{"compound": "magnesium fluoride (100)/bismuth oxide (010) interface", "method": "r²SCAN+rVV10 with HSE06 band edges", "valence band offset ΔE_v (positive if lower in the substrate) [eV]": -4.59, "conduction band offset ΔE_c (positive if lower in the substrate) [eV]": 1.98}